{"compound": "Tl2Se3O7", "space_group": "P-1", "method": "DFT-r2SCAN", "energy above hull (E_hull) [meV/atom]": 0.0, "cohesive energy [eV/atom]": 3.47, "mass density [g/cc]": 5.56, "ΔE_f with SOC [eV/atom]": -0.804}
{"compound": "ZnTlCsCl4", "space_group": "P21/m", "method": "r²SCAN+rVV10", "energy above hull (E_hull) [meV/atom]": 0.0, "cohesive energy [eV/atom]": 3.13, "mass density [g/cc]": 4.36, "ΔE_f with SOC [eV/atom]": -1.668}
{"compound": "PmTb2HoN4", "space_group": "P2/m", "method": "DFT-r2SCAN", "remark": "4f levels left out", "energy above hull (E_hull) [meV/atom]": 18, "mass density [g/cc]": 9.34}
{"compound": "K2RuBr4Cl2", "space_group": "C2/m", "method": "r²SCAN+rVV10", "energy above hull (E_hull) [meV/atom]": 0.0, "cohesive energy [eV/atom]": 3.17, "mass density [g/cc]": 3.76}
{"compound": "zircon-type holmium(III) arsenate", "method": "DFT-r2SCAN", "remark": "4f levels left out", "energy above hull (E_hull) [meV/atom]": 0.0, "mass density [g/cc]": 6.53}
{"compound": "TiGe2O6", "space_group": "C2/c", "method": "DFT-r2SCAN", "energy above hull (E_hull) [meV/atom]": 51, "cohesive energy [eV/atom]": 5.55, "mass density [g/cc]": 4.15}
{"compound": "wolframite-type manganese(II) molybdate", "method": "r²SCAN+U", "energy above hull (E_hull) [meV/atom]": 0.0, "mass density [g/cc]": 5.20, "experiment": "MnMoO4 (α, C2/m): density = 4.178 g/cm³ (from lattice constants)"}
{"compound": "α-lead(II) tellurite", "method": "DFT-r2SCAN", "energy above hull (E_hull) [meV/atom]": 9, "cohesive energy [eV/atom]": 3.93, "mass density [g/cc]": 6.99, "ΔE_f with SOC [eV/atom]": -1.135, "experiment": "PbTeO3 (plumbotellurite, α, orthorhombic): density = 7.2 g/cm³"}